RuAl(110) on YAlO3(100) (orthorhombic perovskite structure) by r2SCAN+rVV10 => equilibrium interfacial distance d0 1.70 Å
Na2DyYS4 (P2/m) by HSE06 (remark: 4f levels left out) => computed lowest direct bandgap 3.23 eV
PtIr (Pm-3m, no. 221) by PET-OMAD-S (machine-learned potential) => energy relative to the I41/amd phase 354.0 meV atom⁻¹
USr6O8 (Fm-3m, no. 225) by r2SCAN+U => mean atomic volume 18.2 A^3/atom